First-principles data

Q: What does r²SCAN give for tetragonal lithium thiogermanate (Li4GeS4) (space group I-4)?
A: The magnetic moment per atom is 0.0 Bohr magnetons per atom.

Task: estimate the r²SCAN result for tetragonal Ti3Ru3Rh2Ge2 (space group P4/nmm).
Answer: magnetic moment per atom 0.0 Bohr magnetons per atom